Simulation summary

crystal & space group & system & theory & remark & result \\
\hline
V-W-Mo compound VWMo & Amm2 & - & r²SCAN & - & V/N 14.9 Å3/atom \\
HgPbSrO2Cl2 & Cm & - & DD-RSH-CAM & - & calculated band-gap energy 5.05 eV \\
C12H4F6 & C2/c & - & r2SCAN+rVV10 & - & C RMS displacement per axis at 298 K 0.148 Å; H RMS displacement per axis at 298 K 0.215 Å; F RMS displacement per axis at 298 K 0.180 Å \\
Co-Ru compound Co3Ru & P6_3/mmc & - & r²SCAN & - & logarithmic volume derivative of the magnetic moment 1.77; K 194 GPa \\
In-Mn-Au compound InMnAu2 & Fm-3m & using the MgMnAu2 cell parameters & GGA-PBEsol & - & electronic density of states near the Fermi level (within about 0.2 eV) 0.381 states/eV per atom; average Fermi velocity 8.300 10⁵ m/s; spin polarisation in the vicinity of the Fermi level -24.37 %; largest local magnetic moment (spin contribution) 3.689 μB \\
C8H12N12 & P2_1/c & - & HSE & - & calculated E_g^dir 3.24 eV; calculated electronic band gap E_g with SOC included 3.24 eV \\
ordered LiBS0.5TeSe0.5 & C2 & - & PET-MAD-S 1.6 (machine-learned potential) & - & min. optical phonon freq. at Γ (imag. as negative) 85.31 1/cm \\
Mg2GaAsN4 & Pmn21 & - & GGA-PBEsol & - & B_0 149 GPa \\
Ca-Au compound Ca3Au5 & P-62m & - & r²SCAN & - & enthalpy of formation -0.80 eV/atom \\
Na2H4Te2O7 & P-1 & electrons as charge carriers & r2SCAN+SOC & - & Seebeck coefficient at 600 K and a carrier concentration of 1e+18 cm⁻³ -729 μV K⁻¹; Seebeck coefficient at 600 K and a carrier concentration of 1e+19 cm⁻³ -531 μV K⁻¹; Seebeck coefficient at 600 K and a carrier concentration of 1e+20 cm⁻³ -333 μV K⁻¹; Seebeck coefficient at 600 K and a carrier concentration of 1e+21 cm⁻³ -140 μV K⁻¹ \\
Ba-Zr-Ag compound BaZrAg & P4/nmm & - & optB88-vdW & doubtful: it relaxed to a cell whose proportions differ from the given one's by over 8% & V/N 30.3 Å3/atom \\
Magnéli phase W10O29 & - & (001) slab, top layer WO, then O & r²SCAN & - & surface energy 1.40 J/m2 \\
indium aluminum antimonide (InAl5Sb6) & R3 & - & r²SCAN & - & elastic constant C33 114.1 GPa; elastic constant C44 24.25 GPa; Poisson's ratio (Hill) 0.264; H_V (empirical estimate) 4.524 GPa; longitudinal acoustic velocity (polycrystalline average) 4.577 km s⁻¹; shear sound speed (polycrystalline) 2.591 km s⁻¹ \\
KRbGeAs2 & Ima2 & - & SCAN+rVV10 & doubtful & m_e* 1.04 m_e \\
amorphous Si74Ba17Al9 oxynitride with 44% N & - & - & r²SCAN & a learned potential made the glass & ε(0) 8.595 \\
Mn-Au-Sn compound MnAu6Sn & C2/m & - & r²SCAN & - & magnetic moment at the Mn site 4.34 μB \\
SrMgCu2H6 & C2/c & - & r²SCAN & - & energy above the convex hull 45 meV atom⁻¹; cohesive energy 2.79 eV/atom; theoretical density 3.82 g cm⁻³ \\
Sc-Pt-Zn compound ScPt2Zn & Pmmn & - & r²SCAN & - & average Bader volume of Sc 9.4 Å^3; average Bader volume of Pt 20.9 Å^3; average Bader volume of Zn 11.9 Å^3 \\
Pt3Sn(111) in contact with Al2O3(0001) (corundum type) & - & - & r2SCAN+rVV10 & - & separation between the metal and substrate slabs 2.29 Å \\
rhombohedral BaTiO3 & R3m & N on O's site & r2SCAN with HSE06 band edges & - & emission linewidth at 300 K for electron capture by the 0 charge state 0.64 eV \\
tetragonal Nb5Ge3 & - & - & r²SCAN & - & √⟨u_c²⟩ of Nb at 298 K 0.065 Å; root mean square atomic displacement (Nb, ⊥ c, 298 K) 0.059 Å; √⟨u_c²⟩ of Ge at 298 K 0.075 Å; root mean square atomic displacement (Ge, ⊥ c, 298 K) 0.062 Å \\
LaZnFeTiO6 & Pc & - & HSE & - & calculated E_g^dir 3.82 eV \\
La-Y-Mg compound La2YMg & P4mm & - & r²SCAN & - & average Bader volume of La 36.2 Å^3; average Bader volume of Y 29.5 Å^3; average Bader volume of Mg 31.8 Å^3 \\
Nb-Ru-Ir compound NbRuIr2 & P4/mmm & Ag-for-Ir substitution (Ag_Ir), substitution level 1/16 & r²SCAN & - & unit-cell edge length a 3.880 Å; c-axis lattice parameter 3.925 Å; ⟨d_NN⟩ (dopant site, 12-fold coordination) 2.789 Å; atomic volume change ΔΩ/Ω_0 0.494 % \\